lithium copper fluoride (Li₂CuF₆) (space group Pnnm, #58) by r2SCAN meta-GGA -> avg. Bader vol. (Li) 3.0 Å^3, avg. Bader vol. (Cu) 6.3 Å^3, avg. Bader vol. (F) 13.9 Å^3
Zn₂YLaAs₂O₂ (space group P4mm, #99), substitutional N on the O site by DD-RSH-CAM -> E(0/1-) - E_VBM 0.01 eV, E_CBM - E(0/1-) 1.77 eV